First-principles data

compound	symmetry	case	functional	remark	result
ScHfFeCo	F-43m	-	r2SCAN	-	bulk modulus B 124 GPa
YB3O6	Cc	no spin	HSE06	-	computed bandgap 6.98 eV
1T-HfS2	No. 164	two-dimensional crystal, 1 layer thick	rev-vdW-DF2	-	formation energy -1.65 eV per atom
Sc3Ni8Ga	R3m	-	r2SCAN	-	Ga 4p orbital occupancy per atom 2.6; barycentre of the filled part of the Ga 4p band referenced to the Fermi energy -3.82 eV
La4Bi2O9	No. 1	nitrogen replacing oxygen (N(O)), 1a site at (0.82, 0.83, 0.17)	r²SCAN with HSE06 band edges	-	no. of unpaired e⁻ (charge +3) 0.00; no. of unpaired e⁻ (charge +2) 1; no. of unpaired e⁻ (charge +1) 0.00; no. of unpaired e⁻ (charge -1) 0.00
HfFe4Si2	No. 58	-	r2SCAN	-	electric field gradient Vzz at Hf 10.5 ×10²¹ V/m²; EFG asymmetry (Hf) 0.66; magnitude of e²qQ/h at the Hf site 857 MHz; highest Hf NQR frequency 175 MHz; electric field gradient Vzz at Si 2.12 ×10²¹ V/m²; EFG asymmetry (Si) 0.20
TiCuZnGa	No. 47	-	r2SCAN	-	colour parameter L* 70; CIELAB a* (+ red, − green) 1; color parameter b* 3; CIELAB chroma C* 3
film of AlInP2(112) (P-4m2) [zincblende (110)] on SiGe(110) (F-43m), lattice match 2	-	-	r²SCAN+rVV10	not checked against measurements	valence-band edge of the film above that of the substrate -0.89 eV